Simulation summary

Sr2Mn2SnO8 [#12] | r2SCAN+U | mean Bader basin volume V_Bader of Sr: 17.6 Å3 | mean Bader basin volume V_Bader of Mn: 7.0 Å3 | mean Bader basin volume V_Bader of Sn: 10.4 Å3 | mean Bader basin volume V_Bader of O: 14.3 Å3
La2RuPt3Ga4 [P-4m2] | DFT (r2SCAN) | mean Bader basin volume V_Bader of La: 21.1 Å3 | mean Bader basin volume V_Bader of Ru: 20.0 Å3 | mean Bader basin volume V_Bader of Pt: 24.7 Å3 | mean Bader basin volume V_Bader of Ga: 14.1 Å3
CsGdMnSe3 [Cmcm] | r2SCAN+rVV10 | mean Bader basin volume V_Bader of Cs: 38.0 Å3 | mean Bader basin volume V_Bader of Gd: 17.3 Å3 | mean Bader basin volume V_Bader of Mn: 14.4 Å3 | mean Bader basin volume V_Bader of Se: 38.0 Å3
TiPdCuAl [#216] | DFT (r2SCAN) | mean Bader basin volume V_Bader of Ti: 9.9 Å3 | mean Bader basin volume V_Bader of Pd: 22.5 Å3 | mean Bader basin volume V_Bader of Cu: 15.8 Å3 | mean Bader basin volume V_Bader of Al: 8.7 Å3
Sc4CoNi2 [#166] | DFT (r2SCAN) | mean Bader basin volume V_Bader of Sc: 12.2 Å3 | mean Bader basin volume V_Bader of Co: 19.7 Å3 | mean Bader basin volume V_Bader of Ni: 26.6 Å3
Ti2RuPt [#123] | DFT (r2SCAN) | mean Bader basin volume V_Bader of Ti: 9.3 Å3 | mean Bader basin volume V_Bader of Ru: 19.8 Å3 | mean Bader basin volume V_Bader of Pt: 21.6 Å3
Ba8PtS3I4 [#166] | r2SCAN+rVV10 | mean Bader basin volume V_Bader of Ba: 29.9 Å3 | mean Bader basin volume V_Bader of Pt: 46.1 Å3 | mean Bader basin volume V_Bader of S: 37.3 Å3 | mean Bader basin volume V_Bader of I: 51.6 Å3
CsAlThTe4 [P21/m] | r2SCAN+rVV10 | mean Bader basin volume V_Bader of Cs: 40.1 Å3 | mean Bader basin volume V_Bader of Al: 7.6 Å3 | mean Bader basin volume V_Bader of Th: 24.6 Å3 | mean Bader basin volume V_Bader of Te: 47.8 Å3